Computed values

BaScAgSe3 (P21/m), +0.8% biaxial strain in the (001) plane
functional: r2SCAN
longest distance from Ba to its first shell of neighbours: 3.421 Å
strain normal to the (001) plane: -0.628 %